First-principles data

orthorhombic NbO8TlV2 (space group Pnma) | r2SCAN | average electron effective mass 3.20 mₑ